formula; space group; method; result
gadolinium neptunium oxide Gd6NpO12; R-3; DFT-r2SCAN; unit-cell volume (hexagonal axes, Z = 3) 832.8 Å³
intermetallic ZrPtGa5; P4/mmm; DFT-r2SCAN; "unit-cell volume 121.3 Å³; number of formula units Z 1"
TaNbAs2P2; Cm; PET-OMAD-S (machine-learned potential); "unit-cell volume 200.0 Å³; number of formula units Z 2"
intermetallic MgTaCo6; P4/mmm; DFT-PBEsol; unit-cell volume (Z = 1) 93.62 Å³
intermetallic HfMo2Al; Fm-3m; DFT-r2SCAN; "unit-cell volume (Z = 4) 266.7 Å³; volume per atom 16.67 Å³"
Nb4N5; I4/m; PET-MAD-S 1.6 (machine-learned potential); unit-cell volume (Z = 2) 202.0 Å³
Ba2Cu2STeSe; Cm; DFT-r2SCAN; unit-cell volume (Z = 2) 365.8 Å³
MgLaCu2; P63/mmc; DFT-PBEsol; unit-cell volume (Z = 2) 159.6 Å³
GaNbF6; Fm-3m; PET-MAD-S 1.6 (machine-learned potential); unit-cell volume (Z = 4) 766.4 Å³
ruthenium nickel silicide RuNiSi3; I4mm; PET-OMat-S (machine-learned potential); "unit-cell volume (10 atoms) 127.2 Å³; volume per atom 12.72 Å³"
RbCd4P2Bi; R-3m; SOGGA; unit-cell volume (hexagonal axes, Z = 3) 645.9 Å³
Ta3VOs2B3; Pmma; DFT-PBE; "unit-cell volume 220.3 Å³; number of atoms in the cell 18"
HfRhNiZn; I-4m2; r2SCAN+rVV10; "unit-cell volume 114.0 Å³; number of formula units Z 2"
tetragonal CaWO4; -; DFT-r2SCAN; unit-cell volume (Z = 4) 314.1 Å³
indium aluminum gallium sulfide In2AlGaS4; C2; AM05; "unit-cell volume 392.1 Å³; number of formula units Z 2"
rutile NiF2; -; r2SCAN+U; unit-cell volume (6 atoms) 66.84 Å³
magnesium scandium nitride MgSc5N6; C2/m; PET-OMAD-S (machine-learned potential); "unit-cell volume 265.7 Å³; number of atoms in the cell 24; volume per atom 11.07 Å³"
magnesium copper titanium sulfide MgCu2TiS4; I-4; DFT-r2SCAN; "unit-cell volume 313.0 Å³; number of formula units Z 2"
chalcopyrite CuGaSe2; I-42d; vdW-DF-cx; "unit-cell volume 349.4 Å³; number of formula units Z 4; volume per atom 21.84 Å³"
CaVO(AsO4); P2_1; DFT-r2SCAN; "unit-cell volume 394.2 Å³; number of atoms in the cell 32"
Sb2O3; Fd-3m; PET-MAD (a learned potential that was trained on r2SCAN), at its own relaxed structure and not DFT's; "unit-cell volume (Z = 16) 1449 Å³; volume per atom 18.11 Å³"
MnP-type RhGe; -; DFT-r2SCAN; "unit-cell volume 121.0 Å³; number of atoms in the cell 8"
NpBeP; P63/mmc; DFT-r2SCAN; "unit-cell volume 99.72 Å³; number of formula units Z 2"
Be2Ge2PSb3; C2; DFT-PBEsol; "unit-cell volume 365.5 Å³; number of formula units Z 2; volume per atom 22.84 Å³"
K2NiF4-type Sr2CoO4; -; DFT-r2SCAN; "unit-cell volume 178.2 Å³; number of formula units Z 2"
intermetallic Ir2PtNiAl2; P4mm; DFT-r2SCAN; "unit-cell volume 79.74 Å³; number of atoms in the cell 6; volume per atom 13.29 Å³"
ZnBr2; I41/acd; HSE06+D3; unit-cell volume (96 atoms) 2727 Å³
ordered Hf0.5Zr0.5I1.5Br0.5Cl; P1; r2SCAN+D3(BJ); "unit-cell volume (8 atoms) 273.8 Å³; volume per atom 34.22 Å³"
ordered Ge0.2Si0.8C; P3m1; GFN1-xTB (tight binding); "unit-cell volume 114.9 Å³; number of atoms in the cell 10"
CsCaBrCl2; P4/mbm; DFT-r2SCAN; "unit-cell volume 332.4 Å³; number of atoms in the cell 10"
Al3BN4; Cm; PET-MAD-S 1.6+D3(BJ) (machine-learned potential); "unit-cell volume 146.8 Å³; number of formula units Z 2"
intermetallic MoPd12; Im-3; DFT-r2SCAN; "unit-cell volume 402.7 Å³; number of atoms in the cell 26; volume per atom 15.49 Å³"